Calculated properties

| formula | symmetry | theory | unit cell volume [Å³] | number of atoms in the cell | volume per atom [Å³] |
|---|---|---|---|---|---|
| cinnabar (HgS) | P3221 | LDA | 131.8 | 6 | 21.97 |